formula & space group & functional & remark & result \\
\hline
NaBa3O2 & P21/m & r2SCAN with the coupling to phonons & relaxed again into space group Cmcm & Sommerfeld constant γ from r2SCAN 11.66 mJ/(mol K²) \\
Ni2PtCu & I4/mmm & DFT-r2SCAN & - & Vzz(Ni) -0.53 ×10²¹ V/m²; η of the EFG at Ni 0.00; modulus of the nickel nuclear quadrupole coupling e²Qq/h 2.08 MHz; highest nuclear quadrupole resonance frequency of nickel 1.04 MHz; Vzz(Cu) 2.78 ×10²¹ V/m²; η of the EFG at Cu 0.00 \\
orthorhombic dinickel silicide & - & DFT-r2SCAN & without LO-TO splitting & highest Γ-point phonon frequency 398 1/cm \\
Mg7Zr & P-6m2 & DFT-r2SCAN & - & average volume per atom 22.5 Å3/atom \\